Formula & Symmetry & Case & Method & Remark & Result \\
\hline
trigonal rubidium lithium niobium bromide (RbLiNbBr₆) & P3̄1c & - & HSE06 & - & sizes of the largest moments within atomic spheres (Nb) 0.71 μB \\
amorphous Zr₀.₅₇Mg₀.₂₉La₀.₁₄Ox & - & - & r²SCAN+rVV10 & a learned potential made the glass; this method failed its lab check; its conductivities tend to be low & Allen-Feldman thermal conductivity at 300 K 0.960 W/(m K); thermal diffusivity at 300 K 0.388 mm²/s \\
orthorhombic lanthanum nickel platinum germanide (La₃Ni₂Pt₂Ge₄) & Immm & neutral Pt-site vacancy (VPt), Pt-rich regime & r2SCAN & - & unrelaxed formation energy 2.09 eV; change of net moment 0.0 μB \\
double perovskite NaLaMgTeO₆ & - & - & HSE06 & - & calculated least direct gap 4.74 eV; calculated band gap with spin-orbit coupling 4.72 eV; calculated least direct gap with spin-orbit coupling 4.74 eV \\
triclinic C₁₂H₁₂CoN₂O₆V₂ & P1̄ & - & r²SCAN+rVV10 & - & gap slope with pressure -27.2 meV/GPa; calculated gap slope with log volume 0.42 eV; calculated least direct gap slope with log volume 0.40 eV; log moment slope with log volume 0.02; hydrostatic bulk modulus 15.4 GPa \\
La2MgO2Se2 & P42/nmc & - & DD-r²SCANH with spin-orbit coupling & - & excess of the least direct gap over the band gap by DD-r2SCANH 0.00 eV \\
trigonal FeAlTeO₆ & P3̄1c & - & r²SCAN+U & - & mean on site force constant (Fe) 188 N/m; mean on site force constant (Al) 325 N/m; mean on site force constant (Te) 772 N/m; mean on site force constant (O) 259 N/m \\
SrMg3Ga2 & C2/m & - & r2SCAN & - & states at the Fermi level 0.34 per eV per atom \\
hexagonal hafnium zirconium gold antimonide (Hf₃Zr₃AuSb₂) & P6̄2m & - & r2SCAN & - & states at the Fermi level per eV per atom of its element (Hf 5d) 0.70; states at the Fermi level per eV per atom of its element (Zr 4d) 0.74; states at the Fermi level per eV per atom of its element (Au 5d) 0.11; states at the Fermi level per eV per atom of its element (Sb 5s) 0.006; states at the Fermi level per eV per atom of its element (Sb 5p) 0.056 \\
L12 Mn3Ir & Pm-3m & - & r²SCAN+SOC & - & orbital moments (spins along a, Mn) 0.027 μB \\
monoclinic strontium palladium zirconium telluride (SrPdZrTe₃) & P2₁/m & - & r²SCAN+rVV10 & - & quadrupole coupling size (Pd) 30.3 MHz; highest NQR line (Pd) 9.05 MHz; field gradient Vzz (Zr) -3.27 ×10²¹ V/m²; field gradient's asymmetry (Zr) 0.47; quadrupole coupling size (Zr) 13.9 MHz; highest NQR line (Zr) 4.01 MHz \\
orthorhombic ZnGaON & Pca2₁ & - & r2SCAN & - & field gradient Vzz (Zn) -4.90 ×10²¹ V/m²; field gradient's asymmetry (Zn) 0.28; quadrupole coupling size (Zn) 14.5 MHz; highest NQR line (Zn) 4.27 MHz; field gradient Vzz (Ga) 6.65 ×10²¹ V/m²; field gradient's asymmetry (Ga) 0.06 \\